First-principles data

r²SCAN run on C₃H₆N₆O (#14) finished: band gap Eg neglecting spin-orbit coupling (r2SCAN) = 3.01 eV
GGA-PBEsol run on CaRhNiGa2 (I-4m2) (remark: without LO-TO splitting) finished: highest phonon wavenumber at q = 0 (without LO–TO splitting) = 269 1/cm
r²SCAN run on Ca₃Ga₂Sn₄ (#12) finished: imaginary part of the interband dielectric function at 0.5 eV = 20, imaginary part of the interband dielectric function at 0.75 eV = 26, imaginary part of the interband dielectric function at 1 eV = 22, imaginary part of the interband dielectric function at 1.25 eV = 22, imaginary part of the interband dielectric function at 1.5 eV = 28, imaginary part of the interband dielectric function at 2 eV = 23
rev-vdW-DF2 run on ordered W₀.₅Mo₀.₅O₃ (#6), sheet, number of layers: 1 finished: cleavage energy Ecl = 0.3 J/m²
r2SCAN+SOC run on Bi₁₂O₂₀Ti (#197), electrons finished: maximum PF/τ at 300 K = 6.7 ×10¹⁰ W/(m K² s), maximum PF/τ at 600 K = 16 ×10¹⁰ W/(m K² s), maximum PF/τ at 900 K = 22 ×10¹⁰ W/(m K² s)
r²SCAN run on AlB₆BiO₁₈Sr₆ (#148) finished: hole Fröhlich coupling constant = 8.28, mean longitudinal optical phonon energy = 56 meV
r2SCAN+rVV10 run on La₆S₈Y (#225) finished: Drude plasma energy ħΩ_p = 3.55 eV, √⟨v_F²⟩ = 5.83 ×10⁵ m/s, λ × ρ0 = 24.7 ×10⁻¹⁶ Ω m²
r2SCAN+rVV10 run on amorphous B50Si50 oxynitride with 15% N (remark: a learned potential made the glass; the cells have voids) finished: electronic dielectric constant = 2.38, ε(0) = 4.10
r2SCAN+rVV10 run on Br₄KNbO (#5) finished: cell volume per atom = 27 A^3/atom
GGA-PBEsol run on Be₂Se₄Sn₃Te (#160), with the lattice vectors of Cd₃Be₂Se₄Te finished: average nearest-neighbour interatomic distance = 2.460 angstrom, mean distance d_avg of the 4 nearest atoms from the Sn site = 2.738 angstrom
r²SCAN run on PtZr (#194) finished: calculated energy gap = 0.0 eV; vs experiment: band gap 0 eV (Mg type (hexagonal), a metal, no gap)
r²SCAN run on In₂Mg₆Pt (#189) finished: real part ε1 of the complex permittivity for 633 nm light = -22, ε″(633 nm) = 24